Simulation summary

Within the study of adsorption in HSE06+D4 (starting from r²SCAN's structures), NbInO3(0001) in R-3, #148 is found to have an E_ads of CO (HSE06+D4) of -0.10 eV.